DFT results

Ca3MgNi14 in R3m was studied in DFT-r2SCAN, where its volume magnetization μ_0M equals 0.30 T and its spin polarization P at the Fermi energy equals -55 %.
Within r²SCAN+U, Bi2 F11 Mn1 in C2/c is found to have a volume magnetization μ_0M of 0.17 T and a spin polarization P at the Fermi energy of -1 %.